Computed values

| formula | symmetry | method | result |
|---|---|---|---|
| Tl₆SBr₄ | P4/mnc | r2SCAN+rVV10 and r2SCAN | electron–LO-phonon coupling constant αe 1.69; polaronic binding energy of a conduction electron 30 meV; conduction-band polaron mass 0.41 m_0; valence-band Fröhlich constant 1.91; Eb (hole polaron) 34 meV; m_pol (holes) 0.49 m_0 |
| BaAlGeH | P3m1 | r²SCAN | electron–LO-phonon coupling constant αe 0.362; polaronic binding energy of a conduction electron 13 meV; conduction-band polaron mass 0.34 m_0; valence-band Fröhlich constant 0.513; Eb (hole polaron) 19 meV; m_pol (holes) 0.80 m_0 |
| CaCuScTeSe₂ | Cmcm | r²SCAN | electron–LO-phonon coupling constant αe 1.59; polaronic binding energy of a conduction electron 46 meV; conduction-band polaron mass 1.3 m_0; ⟨ħω_LO⟩ 29 meV |
| LiSr₂ReN₄ | P2₁/m | r²SCAN | electron–LO-phonon coupling constant αe 2.20; polaronic binding energy of a conduction electron 104 meV; conduction-band polaron mass 1.3 m_0; valence-band Fröhlich constant 3.47; Eb (hole polaron) 170 meV; m_pol (holes) 5.4 m_0 |
| HfTi₂Pt₄Sb₄ | I-42m | r²SCAN | electron–LO-phonon coupling constant αe 0.227; polaronic binding energy of a conduction electron 5.5 meV; conduction-band polaron mass 0.91 m_0; ⟨ħω_LO⟩ 24 meV |
| CsHoS2 | P63/mmc | r2SCAN+rVV10 and r2SCAN | electron–LO-phonon coupling constant αe 1.80; polaronic binding energy of a conduction electron 62 meV; conduction-band polaron mass 0.69 m_0 |
| MgSb₄Se₇ | P-3m1 | r2SCAN+rVV10 and r2SCAN | electron–LO-phonon coupling constant αe 0.509; polaronic binding energy of a conduction electron 11 meV; conduction-band polaron mass 0.20 m_0; valence-band Fröhlich constant 0.648; Eb (hole polaron) 14 meV; m_pol (holes) 0.34 m_0 |
| RuPSe | P21/c | r²SCAN | electron–LO-phonon coupling constant αe 0.339; polaronic binding energy of a conduction electron 15 meV; conduction-band polaron mass 1.3 m_0; valence-band Fröhlich constant 0.237; Eb (hole polaron) 10 meV; m_pol (holes) 0.63 m_0 |